At the r2SCAN+rVV10 level, Os(0001) on Sc-ended ScB2(11−21) (aluminium diboride structure) shows a work of separation W_sep of 3.13 J/m2, a work of adhesion (limited to the metal's work of cohesion) of 3.13 J/m2, a Young's contact angle of 98 degrees and an interfacial separation of 1.91 Å.